Formula, Symmetry, Theory, Cell volume per atom [A^3/atom]
Cu2ScAlS2Se2, "C2, No. 5", hybrid DFT (HSE06), 21.5